Simulation summary

[DFT (r2SCAN)] WCrSi2 in P4mm: energy above hull = 86 meV/atom, cohesive energy = 5.36 eV/atom, states at Fermi level = 0.28 per eV per atom, unenhanced Sommerfeld coefficient = 2.60 mJ/(mol K²), density = 9.47 g/cm³, formation energy with spin-orbit coupling = -0.153 eV/atom
[DFT (r2SCAN)] EuAu in Pnma: energy above hull = 0.0 meV/atom, cohesive energy = 3.67 eV/atom, states at Fermi level = 0.70 per eV per atom, unenhanced Sommerfeld coefficient = 3.30 mJ/(mol K²), density = 10.69 g/cm³, formation energy with spin-orbit coupling = -0.880 eV/atom
[DFT (r2SCAN)] NbSnSb in Fmmm: energy above hull = 36 meV/atom, cohesive energy = 4.28 eV/atom, states at Fermi level = 0.31 per eV per atom, unenhanced Sommerfeld coefficient = 2.19 mJ/(mol K²), density = 8.34 g/cm³, formation energy with spin-orbit coupling = -0.198 eV/atom
[DFT (r2SCAN)] Zr3Ni6P5 in Pmmn: energy above hull = 46 meV/atom, cohesive energy = 5.44 eV/atom, states at Fermi level = 0.44 per eV per atom, unenhanced Sommerfeld coefficient = 14.6 mJ/(mol K²), density = 7.03 g/cm³